DFT results

Within DFT (PBEsol), an aluminum substitutional on beryllium in Fr2BeSe2 (Ibam, #72) (1 out of 6) is found to have a substitution energy of 0.93 eV.